First-principles data

[r2SCAN+D3(BJ)-ATM] hexagonal Zn4Sc3Si2 in P-62m: conventional cell volume = 145.8 Å³, number of formula units Z = 1, volume per atom = 16.20 Å³
[r2SCAN+SOC] rhombohedral TlAgNa2Br6 in R3: conventional cell volume (hexagonal axes) = 887.3 Å³, number of formula units Z = 3